DFT results

compound  space group  functional  off-diagonal share of the phonon thermal conductivity at 300 K (r2SCAN including dispersion interactions) [%]  ratio of κ_L in the most conductive direction to that in the least conductive at 300 K (Boltzmann transport, r²SCAN)  lowest principal lattice thermal conductivity at 300 K from the phonon Boltzmann equation with r2SCAN force constants [W/mK]  mean relative phonon linewidth at 300 K (dispersion-corrected r2SCAN) [%]  average κ_L at 300 K (BTE, r2SCAN) [W/mK]
monoclinic ZnCa2AsN  P21/m  Boltzmann equation in r2SCAN+rVV10  4.14  1.86  3.07  1.9  4.44